Computed values

Crystal & Space group & Functional & Remark & Result \\
\hline
PbCu4(SeO3)4Br2 & C2/c & r2SCAN+U & - & convex hull distance ΔE_hull 0.0 meV atom⁻¹; density 5.01 g/cm^3; formation energy E_f calculated with spin–orbit coupling (SOC) -0.896 eV per atom \\
triclinic C10H20CdN10O10 & #2 & r2SCAN+rVV10 & - & K0 25 GPa \\
orthorhombic lithium metasilicate (Li2SiO3) & #36 & r2SCAN & signs depend on the cell's orientation & NLO coefficient d33 -0.67 pm/V; NLO coefficient d32 0.14 pm/V; NLO coefficient d31 -0.07 pm/V \\
W3Ta2TiAl2 & Pm & PET-OMat-S (machine-learned potential) & - & Hill shear modulus 87.36 GPa; E_Hill 227.5 GPa; Poisson's ratio (Voigt–Reuss–Hill average) 0.302; vL (polycrystal) 4.891 km/s; aggregate shear-wave velocity VS 2.604 km/s; θD from elastic constants 341.2 K \\